Computed values

cassiterite (SnO₂), pair made of antimony substituting for tin and a tin monovacancy (Sb_Sn–V_Sn) | r2SCAN (remark: Sb_Sn–v_Sn can rearrange into a lower defect) | charge-state transition level (-3/-2) referenced to the VBM: 1.36 eV
BaIn₂O₄ [#11], hydrogen interstitial defect (Hᵢ) | r²SCAN with HSE06 band edges | charge-state transition level (-1/+1) referenced to the VBM: 3.50 eV | charge-state transition level (-1/+1) under the CBM: 0.20 eV
ordered Hg₀.₅Zn₀.₅S [#115], lanthanum substituting for mercury (La_Hg) | r²SCAN with HSE06 band edges | charge-state transition level (0/+1) referenced to the VBM: 1.53 eV | charge-state transition level (0/+1) under the CBM: 0.01 eV
Ba₂NdSbO₆ [#148], nitrogen substituting for oxygen (N_O) | DD-RSH-CAM (remark: further charges may be stable; 4f levels left out) | charge-state transition level (+2/+3) referenced to the VBM: 1.19 eV | charge-state transition level (+2/+3) under the CBM: 5.95 eV
Mg₂Mo₃O₈ [#186], fluorine substituting for oxygen (F_O), Wyckoff position 6c at (0.49, 0.51, 0.58) | HSE06 (remark: further charges may be stable) | charge-state transition level (0/+1) referenced to the VBM: 2.29 eV | charge-state transition level (0/+1) under the CBM: 0.69 eV
Sr₇GeN₆ [#60], germanium self-interstitial (Geᵢ) | HSE06 | charge-state transition level (+2/+4) referenced to the VBM: 0.44 eV | charge-state transition level (+2/+4) under the CBM: 1.71 eV | charge-state transition level (+1/+2) referenced to the VBM: 1.27 eV | charge-state transition level (+1/+2) under the CBM: 0.88 eV
GeSiS₃ [#14], silicon self-interstitial (Siᵢ) | r²SCAN+rVV10 with HSE06 band edges | charge-state transition level (-2/-1) referenced to the VBM: 2.55 eV | charge-state transition level (-2/-1) under the CBM: 0.35 eV
β-Ga₂O₃, pair made of sulfur substituting for oxygen and a lithium interstitial defect (S_O–Liᵢ) | HSE06 (remark: S_O–Li_i(+5) may not be converged) | charge-state transition level (+3/+5) referenced to the VBM: 0.89 eV | charge-state transition level (+3/+5) under the CBM: 3.30 eV
Cu₂ScInO₄ [#164], scandium monovacancy (V_Sc) | r²SCAN with HSE06 band edges (remark: further charges may be stable) | charge-state transition level (-3/-2) referenced to the VBM: 1.20 eV | charge-state transition level (-3/-2) under the CBM: 0.91 eV
ZnGaAlO₄ [#74], oxygen monovacancy (V_O), on the 8i (0.23, 0.25, 0.02) site | r²SCAN with HSE06 band edges (remark: further charges may be stable) | charge-state transition level (+1/+2) referenced to the VBM: 2.90 eV | charge-state transition level (+1/+2) under the CBM: 2.20 eV | charge-state transition level (0/+1) referenced to the VBM: 2.93 eV | charge-state transition level (0/+1) under the CBM: 2.17 eV
LiAsF₆ [#148], lithium self-interstitial (Liᵢ) | r²SCAN with HSE06 band edges (remark: further charges may be stable) | charge-state transition level (0/+1) referenced to the VBM: 6.42 eV | charge-state transition level (0/+1) under the CBM: 1.95 eV
ZB GaAs, fluorine interstitial defect (Fᵢ) | DD-RSH-CAM | charge-state transition level (-1/+1) referenced to the VBM: 0.24 eV | charge-state transition level (-1/+1) under the CBM: 1.29 eV
h-BN [P63/mmc], C on N's site next to a vacancy of B | PBE0 (remark: C_N–v_B(+2) can rearrange into a lower defect; C_N–v_B(+1) can rearrange into a lower defect; C_N–v_B can rearrange into a lower defect) | charge-state transition level (+1/+2) referenced to the VBM: 2.59 eV
Ag2MgSnSe4 [I-4], Sn vacancy | HSE06 | charge-state transition level (+1/+2) referenced to the VBM: 0.47 eV | charge-state transition level (+1/+2) under the CBM: 0.84 eV
zinc-blende ZnTe, phosphorus substituting for tellurium (P_Te) | r²SCAN+rVV10 with HSE06 band edges | charge-state transition level (-1/0) referenced to the VBM: 0.07 eV | charge-state transition level (-1/0) under the CBM: 2.24 eV; vs observed: ZnTe (F-43m): defect level above the valence band = 63 meV (for P, acceptor, anion site), defect level above the valence band = 63.5 meV, or 0.0635 eV (for P, acceptor)
rhombohedral YOF [R-3m], O vacancy | DD-RSH-CAM (remark: further charges may be stable) | charge-state transition level (+1/+2) referenced to the VBM: 5.83 eV | charge-state transition level (+1/+2) under the CBM: 2.71 eV | charge-state transition level (0/+1) referenced to the VBM: 6.06 eV | charge-state transition level (0/+1) under the CBM: 2.47 eV | charge-state transition level (-1/0) referenced to the VBM: 7.33 eV | charge-state transition level (-1/0) under the CBM: 1.20 eV
Sc₂GeTe₄ [#12], scandium monovacancy (V_Sc) | r²SCAN+rVV10 with HSE06 band edges (remark: further charges may be stable) | charge-state transition level (-1/0) referenced to the VBM: 0.00 eV | charge-state transition level (-1/0) under the CBM: 0.80 eV | charge-state transition level (-2/-1) referenced to the VBM: 0.02 eV | charge-state transition level (-2/-1) under the CBM: 0.78 eV | charge-state transition level (-3/-2) referenced to the VBM: 0.04 eV | charge-state transition level (-3/-2) under the CBM: 0.76 eV
w-AlN, arsenic interstitial defect (Asᵢ) | HSE06 | charge-state transition level (+2/+3) referenced to the VBM: 2.09 eV | charge-state transition level (+2/+3) under the CBM: 3.51 eV | charge-state transition level (-1/0) referenced to the VBM: 3.37 eV | charge-state transition level (-1/0) under the CBM: 2.23 eV
MgSe₂O₅ [#60], fluorine substituting for oxygen (F_O), 8d site (0.19, 0.21, 0.16) | r²SCAN with HSE06 band edges | charge-state transition level (0/+1) referenced to the VBM: 2.15 eV | charge-state transition level (0/+1) under the CBM: 2.25 eV | charge-state transition level (-1/0) referenced to the VBM: 2.69 eV | charge-state transition level (-1/0) under the CBM: 1.71 eV
MgGa₂Se₂S₂ [#166], magnesium on the gallium site (Mg_Ga) | HSE06 | charge-state transition level (-1/+1) referenced to the VBM: 0.75 eV | charge-state transition level (-1/+1) under the CBM: 1.63 eV
bixbyite In2O3 [Ia-3], C on O's site next to Si on In's site | HSE06 (remark: C_O–Si_In(+3) has rearranged away from the named sites; at or just beyond a band edge in HSE06) | charge-state transition level (0/+3) referenced to the VBM: 2.83 eV | charge-state transition level (0/+3) under the CBM: -0.22 eV
alpha-Al₂O₃, pair made of calcium substituting for aluminum and magnesium substituting for aluminum (Ca_Al–Mg_Al) | PBE0 (remark: the host may rearrange around Ca_Al–Mg_Al(+1)) | charge-state transition level (0/+1) referenced to the VBM: 1.00 eV
defect chalcopyrite CdAl₂Te₄, indium substituting for cadmium (In_Cd) | r²SCAN+rVV10 with HSE06 band edges | charge-state transition level (0/+1) referenced to the VBM: 1.85 eV | charge-state transition level (0/+1) under the CBM: 0.72 eV | charge-state transition level (-1/0) referenced to the VBM: 1.94 eV | charge-state transition level (-1/0) under the CBM: 0.63 eV
CdS [#186], cadmium monovacancy (V_Cd), Wyckoff position 2b at (1/3, 2/3, 0.83) | r²SCAN+rVV10 with HSE06 band edges (remark: further charges may be stable) | charge-state transition level (-2/-1) referenced to the VBM: 1.20 eV | charge-state transition level (-2/-1) under the CBM: 0.97 eV
Bi₄In₂S₉ [#165], tin substituting for bismuth (Sn_Bi), 4d position, fractional coordinates 1/3, 2/3, 0.02 | DD-RSH-CAM (remark: further charges may be stable) | charge-state transition level (-1/+1) referenced to the VBM: 0.72 eV | charge-state transition level (-1/+1) under the CBM: 0.52 eV
wurtzite ZnO [P63mc], Ag on Zn's site next to Al on Zn's site | HSE06 | charge-state transition level (0/+1) referenced to the VBM: 0.72 eV | charge-state transition level (0/+1) under the CBM: 1.81 eV
Si₂N₂O [#36], pair made of an oxygen monovacancy and a hydrogen interstitial defect (V_O–Hᵢ) | HSE06 (remark: v_O–H_i(+3) is lower with its parts further apart; the atom fills the vacancy) | charge-state transition level (+1/+3) referenced to the VBM: 0.01 eV | charge-state transition level (+1/+3) under the CBM: 6.59 eV
BaSbO(BO₃) [#62], hydrogen interstitial defect (Hᵢ) | r²SCAN with HSE06 band edges | charge-state transition level (-1/+1) referenced to the VBM: 3.21 eV | charge-state transition level (-1/+1) under the CBM: 1.63 eV
Li₄Ca(BO₃)₂ [#58], nitrogen substituting for oxygen (N_O), 4g (0.25, 0.86, 0) | HSE06 | charge-state transition level (0/+1) referenced to the VBM: 0.89 eV | charge-state transition level (0/+1) under the CBM: 5.79 eV | charge-state transition level (-1/0) referenced to the VBM: 3.17 eV | charge-state transition level (-1/0) under the CBM: 3.52 eV
Zn₂GaPN₄ [#82], nitrogen monovacancy (V_N) | HSE06 (remark: further charges may be stable) | charge-state transition level (+1/+3) referenced to the VBM: 0.52 eV | charge-state transition level (+1/+3) under the CBM: 3.36 eV | charge-state transition level (0/+1) referenced to the VBM: 2.52 eV | charge-state transition level (0/+1) under the CBM: 1.36 eV | charge-state transition level (-1/0) referenced to the VBM: 3.04 eV | charge-state transition level (-1/0) under the CBM: 0.85 eV
Cu₂CdGeTe₂S₂ [#5], germanium monovacancy (V_Ge) | r²SCAN with HSE06 band edges | charge-state transition level (+1/+2) referenced to the VBM: 0.42 eV | charge-state transition level (+1/+2) under the CBM: 0.63 eV
AlGeO3 [P-31m], O vacancy | DD-RSH-CAM | charge-state transition level (+1/+2) referenced to the VBM: 2.67 eV | charge-state transition level (+1/+2) under the CBM: 4.19 eV | charge-state transition level (0/+1) referenced to the VBM: 3.04 eV | charge-state transition level (0/+1) under the CBM: 3.82 eV